Calculations on BiFeO3 [R3c] with revPBE (remark: not the ground state) yield a magnetic moment of 3.51 μB/formula unit. Calculations on FeCl2F [Immm] with r²SCAN+rVV10 yield a magnetic moment of 0.00 μB/formula unit. Calculations on GdNiBi2 [P4/nmm] with DFT (r2SCAN) (remark: another spin order may be lower) yield a magnetic moment of 7.09 μB/formula unit. Calculations on alpha-Ti3SiC2 with r²SCANh yield a magnetic moment of 0.00 μB/formula unit. With DFT (r2SCAN), we obtain for Pt2Ga3 [P-3m1] a magnetic moment of 0.00 μB/formula unit. Calculations on Sr2RuNbO6 [P4/mmm] with vdW-DF-C09 (remark: doubtful) yield a magnetic moment of 0.72 μB/formula unit. With DFT (PBEsol), we obtain for Cu5NiO8 [R-3m] (remark: another spin order may be lower) a magnetic moment of 3.05 μB/formula unit. Calculations on Zr2VGa3 [R-3m] with DFT (PBEsol) yield a magnetic moment of 0.37 μB/formula unit. Calculations on HgOS [P1] with r²SCAN+rVV10 yield a magnetic moment of 0.00 μB/formula unit. With DFT (r2SCAN), we obtain for Li4CoGa2 [R-3m] a magnetic moment of 0.00 μB/formula unit. With HSEsol, we obtain for CaSb2O4 [C2/m] a magnetic moment of 0.00 μB/formula unit. Calculations on KLi2BSe3 [P21/m] with DFT (PBE) yield a magnetic moment of 0.00 μB/formula unit. With DFT (r2SCAN), we obtain for TiCr5 [Cmmm] a magnetic moment of 1.75 μB/formula unit. With DFT (r2SCAN), we obtain for OsIrAlB2 [P4/nmm] a magnetic moment of 0.00 μB/formula unit. With r²SCAN+rVV10, we obtain for Ba2RhIrN2 [P-3m1] a magnetic moment of 0.00 μB/formula unit. With DFT (r2SCAN), we obtain for CaCu4O3 [Pmma] (remark: the magnetic order is undecided) a magnetic moment of 0.00 μB/formula unit. With r²SCAN+rVV10, we obtain for AgMo7Se16 [Cm] a magnetic moment of 0.00 μB/formula unit. With DFT (r2SCAN), we obtain for LaPtI [P213] a magnetic moment of 0.00 μB/formula unit. Calculations on Ga3SbTe3 [Cm] with r²SCAN+rVV10 yield a magnetic moment of 0.00 μB/formula unit. With r²SCAN+rVV10, we obtain for Mg4VS5 [I4/m] a magnetic moment of 0.00 μB/formula unit. With DFT (r2SCAN), we obtain for EuRh2Cd2 [I4/mmm] a magnetic moment of 6.67 μB/formula unit. With r²SCAN+rVV10, we obtain for NiCrO3 [R-3] a magnetic moment of 0.00 μB/formula unit. Calculations on Ca2HfO4 [Pbam] with HSEsol yield a magnetic moment of 0.00 μB/formula unit. Calculations on InGaCuO4 [R3m] with revPBE yield a magnetic moment of 0.00 μB/formula unit. With DFT (r2SCAN), we obtain for Li2GeO3 [Cc] a magnetic moment of 0.00 μB/formula unit. Calculations on Cu2ZnHfO4 [P-3m1] with DFT (PBE) yield a magnetic moment of 0.22 μB/formula unit. With DFT (r2SCAN), we obtain for LaVOTe2 [C2/m] a magnetic moment of 2.20 μB/formula unit. Calculations on CeB2C2 [P4/mbm] with DFT (PBEsol) yield a magnetic moment of 0.00 μB/formula unit. With WC, we obtain for FeCo4Pt [P6/mmm] a magnetic moment of 9.76 μB/formula unit. Calculations on CuTiO3 [C2/m] with r²SCAN+U yield a magnetic moment of 0.00 μB/formula unit. With DFT (r2SCAN), we obtain for CsCl-type MnRh (remark: the magnetic order is undecided) a magnetic moment of 0.00 μB/formula unit. Calculations on Cs2LiCeBr6 [Fm-3m] with r²SCAN+rVV10 (remark: the magnetic order is undecided) yield a magnetic moment of 1.0 μB/formula unit.